First-principles data

Compound; Symmetry; Theory; Result
Zn7AuCu5; Imm2; r2SCAN; "formation energy relative to the convex hull 65 meV/atom; cohesive energy 2.62 eV atom⁻¹; density of states at the Fermi energy 0.25 per eV per atom; unrenormalized Sommerfeld coefficient γ0 7.7 mJ/(mol K²); density ρ 9.16 g/cm3; formation enthalpy with spin-orbit coupling -0.070 eV atom⁻¹"
Al3Ir2Mn; P4/mmm; PBEsol+DMFT; coefficient of the T-linear term in the electronic heat capacity 42.102 mJ/(mol K²)
V2CoSe4; C2/m; PBEsol+DMFT; coefficient of the T-linear term in the electronic heat capacity 27.363 mJ/(mol K²)
Ni2TiSi2; Fmmm; PBEsol+DMFT; coefficient of the T-linear term in the electronic heat capacity 9.280 mJ/(mol K²)
Ca3LaSe4; I4/mmm; r2SCAN+rVV10; "formation energy relative to the convex hull 46 meV/atom; cohesive energy 4.98 eV atom⁻¹; density of states at the Fermi energy 0.25 per eV per atom; unrenormalized Sommerfeld coefficient γ0 4.72 mJ/(mol K²); density ρ 4.52 g/cm3"
ZnNiHfMg; F-43m; PBEsol+DMFT; coefficient of the T-linear term in the electronic heat capacity 5.944 mJ/(mol K²)
RuI2Br; Amm2; r2SCAN+rVV10; "formation energy relative to the convex hull 7 meV/atom; cohesive energy 2.99 eV atom⁻¹; density of states at the Fermi energy 0.14 per eV per atom; unrenormalized Sommerfeld coefficient γ0 1.28 mJ/(mol K²); density ρ 5.84 g/cm3; formation enthalpy with spin-orbit coupling -0.219 eV atom⁻¹"
NiCo2Ta; I-4m2; PBEsol+DMFT; coefficient of the T-linear term in the electronic heat capacity 35.580 mJ/(mol K²)